Within HSE06, wurtzite-derived beryllium silicon nitride(110) surface (top layer BeN, then BeN and SiN, from the bulk band edges) is found to have a surface ionization energy of 8.27 eV.
The (10-1) face of monoclinic barium hexahydroxocuprate(II) (space group P2_1/c) (top layer H, then O, from the bulk band edges) was studied in HSE06, where its surface ionization energy equals 5.38 eV.